Calculated properties

HSE06+SOC predicts that holes in Ba2HfSe2S2 (I4/mmm) has a S at carrier concentration 1e+18 cm⁻³ and T = 900 K of 710 uV/K, a S at carrier concentration 1e+19 cm⁻³ and T = 900 K of 523 uV/K, a S at carrier concentration 1e+20 cm⁻³ and T = 900 K of 330 uV/K and a S at carrier concentration 1e+21 cm⁻³ and T = 900 K of 157 uV/K.